Calculated properties

According to r²SCAN, the Mn-Co compound MnCo2 (P-3m1) has a distance to the convex hull of 108 meV/atom, an E_coh of 4.27 eV atom⁻¹, an electronic DOS g(E_F) of 0.59 per eV per atom, a γ_band of 4.17 mJ/(mol K²) and a volumetric mass density of 8.08 g cm⁻³.

According to r²SCAN, Hf2SnC (hafnium tin carbide) (R-3m) has a distance to the convex hull of 65 meV/atom, an E_coh of 6.67 eV atom⁻¹, an electronic DOS g(E_F) of 0.44 per eV per atom, a γ_band of 4.12 mJ/(mol K²), a volumetric mass density of 11.55 g cm⁻³ and a formation energy per atom including spin-orbit coupling of -0.769 eV atom⁻¹. Experiment gives Hf2SnC (P63/mmc) a density of 11.8 g/cm³.

At the r²SCAN level, the Ca-Rh-In compound Ca2Rh2In (P4/mbm) shows a distance to the convex hull of 20 meV/atom, an E_coh of 4.04 eV atom⁻¹, an electronic DOS g(E_F) of 0.32 per eV per atom, a γ_band of 3.75 mJ/(mol K²) and a volumetric mass density of 6.19 g cm⁻³.

At the r²SCAN level, the Sc-Hf-Cu-Ga compound ScHfCuGa (F-43m) shows a distance to the convex hull of 90 meV/atom, an E_coh of 4.65 eV atom⁻¹, an electronic DOS g(E_F) of 0.51 per eV per atom, a γ_band of 4.76 mJ/(mol K²), a volumetric mass density of 8.42 g cm⁻³ and a formation energy per atom including spin-orbit coupling of -0.363 eV atom⁻¹.

According to r²SCAN, U2O2Cl5 (Cmmm) has a distance to the convex hull of 11 meV/atom, an E_coh of 5.15 eV atom⁻¹, an electronic DOS g(E_F) of 0.41 per eV per atom, a γ_band of 8.73 mJ/(mol K²), a volumetric mass density of 4.68 g cm⁻³ and a formation energy per atom including spin-orbit coupling of -2.606 eV atom⁻¹. Measurements on U2O2Cl5 (phase not stated) find a formation enthalpy of -2197.4 kJ/mol (single crystal, 298 K).

According to r²SCAN, Ni7Si8 (nickel silicide) (P2/m) has a distance to the convex hull of 50 meV/atom, an E_coh of 5.06 eV atom⁻¹, an electronic DOS g(E_F) of 0.31 per eV per atom, a γ_band of 10.8 mJ/(mol K²) and a volumetric mass density of 5.76 g cm⁻³.

At the r²SCAN level, Ca2Au3ZnSi4 (P-4m2) shows a distance to the convex hull of 36 meV/atom, an E_coh of 3.92 eV atom⁻¹, an electronic DOS g(E_F) of 0.26 per eV per atom, a γ_band of 6.0 mJ/(mol K²), a volumetric mass density of 7.60 g cm⁻³ and a formation energy per atom including spin-orbit coupling of -0.487 eV atom⁻¹.

At the r²SCAN level, Nb3Zn3C (niobium zinc carbide) (Fd-3m) shows a distance to the convex hull of 0.0 meV/atom, an E_coh of 4.89 eV atom⁻¹, an electronic DOS g(E_F) of 0.33 per eV per atom, a γ_band of 5.53 mJ/(mol K²) and a volumetric mass density of 8.04 g cm⁻³.

At the r2SCAN+rVV10 level, PdVTe2 (palladium vanadium telluride) (Pmna) shows a distance to the convex hull of 142 meV/atom, an E_coh of 3.96 eV atom⁻¹, an electronic DOS g(E_F) of 0.36 per eV per atom, a γ_band of 3.36 mJ/(mol K²), a volumetric mass density of 7.26 g cm⁻³ and a formation energy per atom including spin-orbit coupling of -0.363 eV atom⁻¹.

According to r2SCAN+rVV10, Rb2ThPuS4 (rubidium thorium plutonium sulfide) (P2/m) has a distance to the convex hull of 44 meV/atom, an E_coh of 4.97 eV atom⁻¹, an electronic DOS g(E_F) of 0.31 per eV per atom, a γ_band of 5.76 mJ/(mol K²), a volumetric mass density of 5.61 g cm⁻³ and a formation energy per atom including spin-orbit coupling of -1.945 eV atom⁻¹.

According to r²SCAN, Ta2Fe (I4/mmm) has a distance to the convex hull of 24 meV/atom, an E_coh of 6.90 eV atom⁻¹, an electronic DOS g(E_F) of 0.39 per eV per atom, a γ_band of 2.76 mJ/(mol K²), a volumetric mass density of 14.67 g cm⁻³ and a formation energy per atom including spin-orbit coupling of -0.055 eV atom⁻¹.

According to r²SCAN, the Y-Fe-Al compound Y10FeAl3 (P63/mmc) has a distance to the convex hull of 32 meV/atom, an E_coh of 4.23 eV atom⁻¹, an electronic DOS g(E_F) of 0.74 per eV per atom, a γ_band of 24.6 mJ/(mol K²) and a volumetric mass density of 4.44 g cm⁻³.